First-principles data

Q: What does r2SCAN give for ScPd7P2 in I4/mmm?
A: The unit cell volume is 307.4 Å³, the number of atoms in the cell is 20 and the volume per atom is 15.37 Å³.